Simulation summary

At the DD-RSH-CAM level, Mg on Ga's site in GaAl4P5 [Imm2] (remark: further charges may be stable) shows a (0/−) defect level above the top of the valence band of 0.28 eV and a (0/−) defect level below the bottom of the conduction band of 2.17 eV. According to r2SCAN+rVV10 with HSE06 band edges, Er_Bi in Bi2WO4(TeO3)2 [#15] (remark: 4f levels left out) has a (+/0) defect level above the top of the valence band of 0.32 eV and a (+/0) defect level below the bottom of the conduction band of 3.59 eV. At the HSE06 level, Li_Sr in SrV2O6 (strontium metavanadate) [#12] (remark: further charges may be stable; The perfect crystal gains by a distortion that a defect or a carrier set off in another calculation, so it is probably unstable at 0 K, and these numbers are for the undistorted form) shows a (2+/−) defect level above the top of the valence band of 1.45 eV and a (2+/−) defect level below the bottom of the conduction band of 2.55 eV. At the r2SCAN+rVV10 with HSE06 band edges level, Ag_Y in YAgTe2 [#113] (remark: further charges may be stable) shows a (0/−) defect level above the top of the valence band of 0.02 eV, a (0/−) defect level below the bottom of the conduction band of 1.43 eV, a (−/2−) defect level above the top of the valence band of 0.08 eV and a (−/2−) defect level below the bottom of the conduction band of 1.37 eV. According to r2SCAN with HSE06 band edges, F_i in NdSF [#129] (remark: 4f levels left out) has a (+/−) defect level above the top of the valence band of 1.64 eV and a (+/−) defect level below the bottom of the conduction band of 0.52 eV. At the HSE06 level, F_O in Mg3TeO6 (magnesium orthotellurate) [#148] (site 18f at 0.03 0.2 0.4) (remark: further charges may be stable) shows a (+/−) defect level above the top of the valence band of 3.80 eV and a (+/−) defect level below the bottom of the conduction band of 1.30 eV. At the HSE06 level, Va_S in Sr3B2S6 [#15] (site 8f at 0.07 0.2 0.93) shows a (2+/+) defect level above the top of the valence band of 1.69 eV, a (2+/+) defect level below the bottom of the conduction band of 1.61 eV, a (+/0) defect level above the top of the valence band of 1.95 eV, a (+/0) defect level below the bottom of the conduction band of 1.35 eV, a (0/−) defect level above the top of the valence band of 3.23 eV and a (0/−) defect level below the bottom of the conduction band of 0.07 eV. According to HSE06, La_Hg in HgBeSe2 [#122] (remark: further charges may be stable) has a (+/0) defect level above the top of the valence band of 1.86 eV and a (+/0) defect level below the bottom of the conduction band of 0.00 eV. According to HSE06, Cl_O in ZrMo2O8 (zirconium molybdate) [#12] (site 4i at 0.39 0 0.63) has a (+/0) defect level above the top of the valence band of 3.35 eV, a (+/0) defect level below the bottom of the conduction band of 1.08 eV, a (0/−) defect level above the top of the valence band of 4.24 eV and a (0/−) defect level below the bottom of the conduction band of 0.19 eV. At the r2SCAN with HSE06 band edges level, Zn_i in Zn4B6O13 [#217] (remark: further charges may be stable) shows a (2+/+) defect level above the top of the valence band of 3.16 eV, a (2+/+) defect level below the bottom of the conduction band of 2.32 eV, a (+/0) defect level above the top of the valence band of 3.71 eV and a (+/0) defect level below the bottom of the conduction band of 1.77 eV. According to PBE0, the N_O–H_i pair in monoclinic hafnium oxide [#14] (remark: the host may rearrange around N_O–H_i(+6); N_O–H_i(+6) may not be converged; the host may rearrange around N_O–H_i(+5); N_O–H_i(+5) may not be converged) has a (6+/5+) defect level above the top of the valence band of 0.69 eV. According to HSE06, Va_Cu in Cu3GaAl2Se6 [#5] (site 2b at 0 0.25 0.5) has a (0/−) defect level above the top of the valence band of 0.08 eV and a (0/−) defect level below the bottom of the conduction band of 1.83 eV. At the DD-RSH-CAM level, Tb_Mo in MoTeO6 [#148] (remark: 4f levels left out) shows a (3+/+) defect level above the top of the valence band of 2.17 eV and a (3+/+) defect level below the bottom of the conduction band of 1.30 eV. At the r2SCAN with HSE06 band edges level, Si_Sb in BiSb3O9 [#11] (site 4f at 0.47 0.01 0.7) shows a (0/−) defect level above the top of the valence band of 1.16 eV and a (0/−) defect level below the bottom of the conduction band of 2.52 eV. According to r2SCAN with HSE06 band edges, Fe_i in Pb2ZrTiO6 (PZT 50/50) [#160] (remark: further charges may be stable) has a (+/0) defect level above the top of the valence band of 3.11 eV and a (+/0) defect level below the bottom of the conduction band of 0.78 eV. At the HSE06 level, a vacancy of Ga next to a vacancy of O in InGaZnO4 [P2/m] (an ordered alloy) (remark: the host may rearrange around v_Ga–v_O(+2); a lower state of v_Ga–v_O(+2) may be missing) shows a (2+/0) defect level above the top of the valence band of 1.03 eV and a (2+/0) defect level below the bottom of the conduction band of 1.95 eV. At the DD-RSH-CAM level, O_i in rhombohedral tricalcium silicate (remark: further charges may be stable; The perfect crystal gains by a distortion that a defect or a carrier set off in another calculation, so it is probably unstable at 0 K, and these numbers are for the undistorted form) shows a (0/2−) defect level above the top of the valence band of 3.64 eV and a (0/2−) defect level below the bottom of the conduction band of 3.02 eV. At the r2SCAN level, the Be_Ga–F_i pair in wurtzite gallium nitride [#186] (remark: Be_Ga–F_i(+1) can rearrange into a lower defect; Be_Ga–F_i can rearrange into a lower defect) shows a (+/0) defect level above the top of the valence band of -0.34 eV. According to HSE06, Va_F in BaMgBiF [#129] has a (+/0) defect level above the top of the valence band of 1.10 eV and a (+/0) defect level below the bottom of the conduction band of 0.40 eV. At the r2SCAN+rVV10 with HSE06 band edges level, Re_In in ZB indium arsenide shows a (2+/+) defect level above the top of the valence band of 0.12 eV, a (2+/+) defect level below the bottom of the conduction band of 0.30 eV, a (+/0) defect level above the top of the valence band of 0.38 eV and a (+/0) defect level below the bottom of the conduction band of 0.04 eV. According to r2SCAN with HSE06 band edges, As_Si in Cd2GeSiP4 [#82] has a (+/0) defect level above the top of the valence band of 1.38 eV, a (+/0) defect level below the bottom of the conduction band of 0.70 eV, a (0/−) defect level above the top of the valence band of 1.65 eV and a (0/−) defect level below the bottom of the conduction band of 0.43 eV. At the r2SCAN+rVV10 with HSE06 band edges level, Mg_Al in Ag2GaAlTe4 [#82] shows a (0/−) defect level above the top of the valence band of 0.05 eV and a (0/−) defect level below the bottom of the conduction band of 1.59 eV. At the DD-RSH-CAM level, Se on Br's site in Li2MgBr4 [Cmmm] (site 4j at 0 0.26 0.5) (remark: further charges may be stable) shows a (3+/+) defect level above the top of the valence band of 1.68 eV, a (3+/+) defect level below the bottom of the conduction band of 5.79 eV, a (+/0) defect level above the top of the valence band of 2.48 eV, a (+/0) defect level below the bottom of the conduction band of 4.98 eV, a (0/−) defect level above the top of the valence band of 2.87 eV and a (0/−) defect level below the bottom of the conduction band of 4.59 eV. At the HSE06 level, Zr_La in Ba4La3F17 [#1] (site 1a at 0.2 0.89 0.35) shows a (+/0) defect level above the top of the valence band of 6.44 eV, a (+/0) defect level below the bottom of the conduction band of 1.84 eV, a (2−/3−) defect level above the top of the valence band of 7.92 eV and a (2−/3−) defect level below the bottom of the conduction band of 0.36 eV.